{"compound": "CaCdZn2F8", "space_group": "I-4", "system": "(001) facet", "method": "r2SCAN meta-GGA", "specific surface energy [J m-2]": 0.59}
{"compound": "NaCd2MnBr8", "space_group": "P2/m", "method": "r2SCAN+U+rVV10 shifted to the HSE06 gap", "calculated blueshift of the absorption onset from the bandgap [eV]": 0.12, "threshold energy for direct absorption of 10 per micrometer [eV]": 1.72, "direct absorption coefficient at 589 nm [per μm]": 8.4, "ideal solar cell efficiency for a 0.5 μm thick absorber with direct absorption only [%]": 29.8}